Calculated properties

Task: estimate the rVV10 result for cubic Ti<sub>7</sub>Ge in Pm-3.
Answer: enthalpy of formation -0.12 eV atom⁻¹